Q: What does r2SCAN give for Y4B3C4 (P-1)?
A: The optical absorption per unit volume of a small spherical particle in water between 400 and 700 nm is 14 μm²/μm³ and the optical absorption per unit volume of a small spherical particle in water between 700 and 1350 nm is 11 μm²/μm³.

Q: What does r2SCAN give for In6PAs5 (C222) (under biaxial strain of +2% in the (100) plane)?
A: The unit cell dimension a is 5.941 angstrom, the unit-cell edge length b is 18.58 angstrom, the unit-cell edge length c is 6.197 angstrom, the ρ is 5.312 g/cm^3, the mean nearest-neighbour distance is 2.629 angstrom and the shortest bond length from In to its first coordination sphere is 2.593 angstrom.

Task: estimate the r2SCAN result for Zr6GaC4 (Cmcm).
Answer: main component Vzz of the EFG tensor at Ga 4.01 ×10²¹ V/m², asymmetry parameter η of the Ga EFG tensor 0.13, size of the Ga NMR quadrupolar coupling CQ 16.6 MHz and highest ν_NQR(Ga) 8.32 MHz

Task: estimate the r²SCAN+rVV10 result for AcI2Cl (Cmcm).
Answer: conduction-band effective mass along a 0.94 m_0, electron effective mass along b 1.0 m_0 and electron m* (∥ c) 1.5 m_0

Task: estimate the r²SCAN+rVV10 result for P4132 Ta3Al2C(100) on Ia-3 In2O3(100).
Answer: shortest film–substrate distance 1.77 angstrom

Q: What does r²SCAN+rVV10 give for a SrF2 (111)/RbHoSe2 (11-20) stack, coincidence cell 2?
A: The work of separation is 0.517 J/m², the shortest film–substrate distance is 2.16 angstrom and the interface dipole Δ is -0.196 eV.

Task: estimate the r2SCAN result for a (001)-oriented surface of CaPtAl intermetallic (Pnma) (Ca-terminated, with Pt beneath).
Answer: mean in-plane tensile surface stress 1.0 N/m

Task: estimate the r²SCAN+rVV10 result for the lithium silver indium telluride LiAgIn2Te4 (I-42m).
Answer: energy offset between the first and second valence bands 0.00 eV

Task: estimate the r2SCAN result for the copper zinc germanide Cu7Zn4Ge (P-1).
Answer: calculated energy band gap 0.00 eV

Task: estimate the r²SCAN+U result for MgMo2O2(PO4)2 (P-1) (at a temperature of 300 K).
Answer: frequency at 50% cumulative lattice thermal conductivity for 100 nm grains 102 1/cm and frequency at 90% cumulative lattice thermal conductivity for 100 nm grains 245 1/cm

Task: estimate the r2SCAN result for Ra3Ca2Si2N6 (C2/c).
Answer: energy above the hull (EAH) 0.0 meV per atom, cohesive energy per atom 4.70 eV per atom, ρ 6.32 g/cm^3 and formation enthalpy with spin-orbit coupling -1.114 eV per atom

Task: estimate the HSE06 result for the sodium palladium iridium fluoride Na2PdIrF8 (P-1).
Answer: calculated energy band gap 2.25 eV

Q: What does r²SCAN+U give for the (001) surface of α-Sr2CrO4 (I4/mmm) (ending in O over Sr)?
A: The surface energy is 0.67 J/m².

Q: What does SOGGA11-X give for RbUO3Cl (P21/m) (uniaxial [100] strain of +3%)?
A: The calculated energy band gap is 6.24 eV.

Task: estimate the r2SCAN result for the scandium zirconium titanium nitride ScZrTi2N4 (P2/m).
Answer: elastic stiffness C44 189 GPa, elastic stiffness C55 193 GPa, elastic stiffness C66 181 GPa, elastic stiffness C15 -18.6 GPa, elastic stiffness C25 20.0 GPa and elastic stiffness C35 2.6 GPa

Q: What does r²SCAN with HSE06's shift give for glassy indium tin gallium oxide (In0.79Sn0.13Ga0.08O1.565) (remark: a learned potential made the glass)?
A: The index of refraction at 633 nm is 2.129.